{"formula": "SrAgZnGa₂", "sg": "I4̄m2", "xc": "PET-OMAD-S (machine-learned potential)", "unit-cell volume (Z = 2) [Å³]": 204.6}
{"formula": "tiemannite (HgSe)", "xc": "PET-MAD-S 1.6 (machine-learned potential)", "volume of the unit cell [Å³]": 238.5, "number of atoms in the cell": 8}
{"formula": "Zr₁₀CrSb₅", "sg": "I422", "xc": "revPBE", "volume of the unit cell [Å³]": 712.8, "number of formula units Z": 2}
{"formula": "BaSr₂SnC", "sg": "P4/mmm", "xc": "PBEsol", "cell volume (Z = 1) [Å³]": 152.6}
{"formula": "La₂C₂P₄ClF", "sg": "Pm", "xc": "PET-MAD-S 1.6 (machine-learned potential)", "cell volume V (Z = 1) [Å³]": 222.4}
{"formula": "Lu₄In₂O₉", "sg": "P3̄c1", "xc": "r2SCAN+rVV10", "conventional cell volume (Z = 2) [Å³]": 396.9}
{"formula": "Y2Ti2O5S2", "sg": "I4/mmm", "xc": "HSE06", "unit cell volume (22 atoms) [Å³]": 323.0}
{"formula": "PoOI₂", "sg": "P2₁/m", "xc": "r2SCAN+rVV10", "volume of the unit cell [Å³]": 254.1, "number of formula units Z": 2}
{"formula": "Ga₃Sb₂P", "sg": "Imm2", "xc": "PBE+D3(BJ)", "cell volume [Å³]": 307.1, "number of atoms in the cell": 12}
{"formula": "LaCoBN", "sg": "P4/nmm", "xc": "r2SCAN+rVV10", "volume of the unit cell [Å³]": 101.2, "number of atoms in the cell": 8, "volume per atom [Å³]": 12.65}
{"formula": "Zr₂PdAl₂", "sg": "P4/mbm", "xc": "r²SCAN", "unit cell volume (Z = 2) [Å³]": 184.5, "volume per atom [Å³]": 18.45}
{"formula": "stannite Ag₂CdSnS₄", "xc": "PBEsol", "unit cell volume (Z = 2) [Å³]": 380.6}
{"formula": "Zr₄InB₂Se", "sg": "P6̄m2", "xc": "LDA", "unit cell volume [Å³]": 142.2, "number of formula units Z": 1, "volume per atom [Å³]": 17.77}
{"formula": "FeCoAl₂", "sg": "I4/mmm", "xc": "EAM (force field)", "volume of the unit cell [Å³]": 105.4, "number of atoms in the cell": 8}
{"formula": "Gd₂PtBr₂", "sg": "R3̄m", "xc": "r2SCAN+rVV10", "volume of the conventional unit cell (hexagonal axes) [Å³]": 423.9, "number of formula units Z": 3, "volume per atom [Å³]": 28.26}
{"formula": "Mo", "sg": "P6/mmm", "xc": "PBEsol", "unit cell volume [Å³]": 46.96, "number of atoms in the cell": 3, "volume per atom [Å³]": 15.65}